Calculated properties

Crystal & Symmetry & Functional & Result \\
\hline
AgAl4 & I4/mmm & r2SCAN & energy above the convex hull 26 meV/atom; atomization energy per atom 3.44 eV per atom; DOS at EF 0.35 per eV per atom; γ_band 4.10 mJ/(mol K²); density ρ 4.43 g/cm^3 \\
Sr2HfPd3Sb4 & P-4m2 & r2SCAN & energy above the convex hull 68 meV/atom; atomization energy per atom 4.06 eV per atom; DOS at EF 0.40 per eV per atom; γ_band 9.4 mJ/(mol K²); density ρ 7.89 g/cm^3; formation energy with SOC -0.816 eV per atom \\
SrSn2 & Fd-3m & r2SCAN & energy above the convex hull 143 meV/atom; atomization energy per atom 3.23 eV per atom; DOS at EF 0.30 per eV per atom; γ_band 2.13 mJ/(mol K²); density ρ 5.93 g/cm^3; formation energy with SOC -0.459 eV per atom \\
In3Se & Imma & r²SCAN+rVV10 & energy above the convex hull 72 meV/atom; atomization energy per atom 2.92 eV per atom; DOS at EF 0.39 per eV per atom; γ_band 3.68 mJ/(mol K²); density ρ 6.65 g/cm^3 \\
Ru2Zn3Sn2 & Pnma & r2SCAN & energy above the convex hull 0.0 meV/atom; atomization energy per atom 3.55 eV per atom; DOS at EF 0.26 per eV per atom; γ_band 4.34 mJ/(mol K²); density ρ 9.03 g/cm^3; formation energy with SOC -0.184 eV per atom \\
Ba2SrAg3Bi4 & P-4m2 & r²SCAN+rVV10 & energy above the convex hull 74 meV/atom; atomization energy per atom 3.23 eV per atom; DOS at EF 0.14 per eV per atom; γ_band 3.4 mJ/(mol K²); density ρ 7.98 g/cm^3; formation energy with SOC -0.603 eV per atom \\
Hf3TiN & C2/m & r2SCAN & energy above the convex hull 90 meV/atom; atomization energy per atom 6.49 eV per atom; DOS at EF 0.96 per eV per atom; γ_band 11.35 mJ/(mol K²); density ρ 11.26 g/cm^3; formation energy with SOC -0.782 eV per atom \\
MgPd2Al3 & P6/mmm & r2SCAN & energy above the convex hull 55 meV/atom; atomization energy per atom 4.08 eV per atom; DOS at EF 0.26 per eV per atom; γ_band 3.72 mJ/(mol K²); density ρ 5.24 g/cm^3 \\
TiPd4Zn2Ga & P4/mmm & r2SCAN & energy above the convex hull 49 meV/atom; atomization energy per atom 3.95 eV per atom; DOS at EF 0.46 per eV per atom; γ_band 8.72 mJ/(mol K²); density ρ 9.68 g/cm^3 \\
Hf7Zr3 & Immm & r2SCAN & energy above the convex hull 66 meV/atom; atomization energy per atom 6.11 eV per atom; DOS at EF 1.05 per eV per atom; γ_band 24.7 mJ/(mol K²); density ρ 11.25 g/cm^3; formation energy with SOC 0.051 eV per atom \\
Hf3C2N & Immm & r2SCAN & energy above the convex hull 0.0 meV/atom; atomization energy per atom 7.95 eV per atom; DOS at EF 0.17 per eV per atom; γ_band 2.46 mJ/(mol K²); density ρ 13.01 g/cm^3; formation energy with SOC -1.425 eV per atom \\
Ba5PdAg2O & Cmc21 & r2SCAN & energy above the convex hull 48 meV/atom; atomization energy per atom 3.38 eV per atom; DOS at EF 0.48 per eV per atom; γ_band 10.17 mJ/(mol K²); density ρ 5.12 g/cm^3 \\
AgRhTeO6 & P-31c & r2SCAN & energy above the convex hull 40 meV/atom; atomization energy per atom 3.83 eV per atom; DOS at EF 0.48 per eV per atom; γ_band 10.17 mJ/(mol K²); density ρ 6.50 g/cm^3; formation energy with SOC -0.755 eV per atom \\
CaEu2OsO6 & P21/c & r2SCAN & energy above the convex hull 0.0 meV/atom; atomization energy per atom 5.80 eV per atom; DOS at EF 0.99 per eV per atom; γ_band 23.3 mJ/(mol K²); density ρ 7.86 g/cm^3; formation energy with SOC -2.651 eV per atom \\
SrAu3 & Pmmm & r2SCAN & energy above the convex hull 54 meV/atom; atomization energy per atom 3.60 eV per atom; DOS at EF 0.24 per eV per atom; γ_band 2.28 mJ/(mol K²); density ρ 11.27 g/cm^3; formation energy with SOC -0.576 eV per atom \\
SrLaAgGe & F-43m & r2SCAN & energy above the convex hull 106 meV/atom; atomization energy per atom 3.67 eV per atom; DOS at EF 0.18 per eV per atom; γ_band 1.72 mJ/(mol K²); density ρ 6.11 g/cm^3 \\
Y4COS2 & P2/m & r2SCAN & energy above the convex hull 70 meV/atom; atomization energy per atom 6.21 eV per atom; DOS at EF 0.31 per eV per atom; γ_band 5.92 mJ/(mol K²); density ρ 5.13 g/cm^3 \\
KLuCuS3 & Cmcm & r2SCAN & energy above the convex hull 67 meV/atom; atomization energy per atom 4.45 eV per atom; DOS at EF 0.56 per eV per atom; γ_band 7.86 mJ/(mol K²); density ρ 4.52 g/cm^3 \\
Ca2Ni3RhGa4 & P-4m2 & r2SCAN & energy above the convex hull 30 meV/atom; atomization energy per atom 4.03 eV per atom; DOS at EF 0.44 per eV per atom; γ_band 10.4 mJ/(mol K²); density ρ 6.33 g/cm^3 \\
Mg6Ga5Ge & Cmmm & r2SCAN & energy above the convex hull 97 meV/atom; atomization energy per atom 2.48 eV per atom; DOS at EF 0.34 per eV per atom; γ_band 9.5 mJ/(mol K²); density ρ 4.24 g/cm^3 \\
YNi4Ga6 & P-6m2 & r2SCAN & energy above the convex hull 59 meV/atom; atomization energy per atom 4.08 eV per atom; DOS at EF 0.45 per eV per atom; γ_band 11.8 mJ/(mol K²); density ρ 7.74 g/cm^3 \\
Sc2VCo5B2 & P4/mbm & r2SCAN & energy above the convex hull 45 meV/atom; atomization energy per atom 5.28 eV per atom; DOS at EF 0.29 per eV per atom; γ_band 6.8 mJ/(mol K²); density ρ 6.80 g/cm^3 \\
Li2MgSbH & P4/mmm & r2SCAN & energy above the convex hull 70 meV/atom; atomization energy per atom 2.49 eV per atom; DOS at EF 0.05 per eV per atom; γ_band 0.65 mJ/(mol K²); density ρ 3.46 g/cm^3; formation energy with SOC -0.538 eV per atom \\
V3Ir5 & Cmmm & r2SCAN & energy above the convex hull 43 meV/atom; atomization energy per atom 6.74 eV per atom; DOS at EF 0.56 per eV per atom; γ_band 10.48 mJ/(mol K²); density ρ 16.75 g/cm^3; formation energy with SOC -0.536 eV per atom \\
HfTiMnRu & F-43m & r2SCAN & energy above the convex hull 110 meV/atom; atomization energy per atom 5.54 eV per atom; DOS at EF 0.69 per eV per atom; γ_band 6.56 mJ/(mol K²); density ρ 10.41 g/cm^3; formation energy with SOC -0.399 eV per atom \\
Zr4Co3Ru & Pmmm & r2SCAN & energy above the convex hull 8 meV/atom; atomization energy per atom 5.81 eV per atom; DOS at EF 0.58 per eV per atom; γ_band 10.88 mJ/(mol K²); density ρ 7.97 g/cm^3 \\
MgPd5Pt2 & Pbam & r2SCAN & energy above the convex hull 20 meV/atom; atomization energy per atom 4.48 eV per atom; DOS at EF 1.21 per eV per atom; γ_band 22.72 mJ/(mol K²); density ρ 13.04 g/cm^3; formation energy with SOC -0.283 eV per atom \\
MnNi2Rh5 & I4/mmm & r2SCAN & energy above the convex hull 33 meV/atom; atomization energy per atom 5.06 eV per atom; DOS at EF 0.95 per eV per atom; γ_band 18.00 mJ/(mol K²); density ρ 10.95 g/cm^3 \\
Sc6RhGa5 & Cmmm & r2SCAN & energy above the convex hull 41 meV/atom; atomization energy per atom 4.36 eV per atom; DOS at EF 0.39 per eV per atom; γ_band 11.0 mJ/(mol K²); density ρ 5.45 g/cm^3 \\
Co2Ni8Pd & C2/m & r2SCAN & energy above the convex hull 26 meV/atom; atomization energy per atom 4.60 eV per atom; DOS at EF 0.99 per eV per atom; γ_band 25.7 mJ/(mol K²); density ρ 9.54 g/cm^3 \\
Ba2MgScSe5 & Cmc21 & r²SCAN+rVV10 & energy above the convex hull 103 meV/atom; atomization energy per atom 4.53 eV per atom; DOS at EF 0.68 per eV per atom; γ_band 14.40 mJ/(mol K²); density ρ 4.86 g/cm^3 \\
Ba2MgNbO6 & Fm-3m & r2SCAN & energy above the convex hull 81 meV/atom; atomization energy per atom 5.87 eV per atom; DOS at EF 0.46 per eV per atom; γ_band 10.7 mJ/(mol K²); density ρ 5.88 g/cm^3 \\